Calculations on C6H10N4O (space group P-1) with r2SCAN+rVV10 yield an electron mass (at 28° from the normal to the bc plane) of 4.6 m_e, an electron mass (at 13° from [011]) of 12 m_e and an electron mass (at 21° from the normal to the ab plane) of 30 m_e.

Calculations on Ba2 S10 Sb4 Si1 (space group P4₂/mbc, #135) with r2SCAN+rVV10 yield an electron mass (in the ab plane) of 0.45 m_e and an electron mass (along c) of 0.64 m_e.

With r2SCAN, we obtain for Ca1 P2 Zn2 (space group P3̄m1, #164) an electron mass (in the ab plane) of 0.25 m_e and an electron mass (along c) of 1.4 m_e.

With r2SCAN+rVV10, we obtain for Cl6 In2 Sn1 Zn1 (space group P1, #1) an electron mass (at 11° from [101]) of 1.5 m_e, an electron mass (at 14° from [10−1]) of 1.8 m_e and an electron mass (at 17° from the normal to the ac plane) of 2.8 m_e.

Calculations on Bi4 O7 Pd1 (space group C2/m, #12) with r2SCAN yield an electron mass (along b) of 0.20 m_e and an electron mass (along a) of 0.45 m_e.

With r2SCAN+rVV10, we obtain for C₂₂H₄F₁₀N₄O₂ (space group P1̄, #2) an electron mass (at 11° from [011]) of 0.66 m_e and an electron mass (at 18° from [01−1]) of 2.4 m_e.

Calculations on Bi4 Mn1 Se7 (space group C2/m, #12) with r2SCAN+rVV10 yield an electron mass (along b) of 0.11 m_e, an electron mass (at 6° from a) of 0.20 m_e and an electron mass (at 6° from the normal to the ab plane) of 0.62 m_e.

With r2SCAN, we obtain for P2 Pu1 Rb1 S7 (space group P2₁/c, #14) an electron mass (normal to the ab plane) of 40 m_e.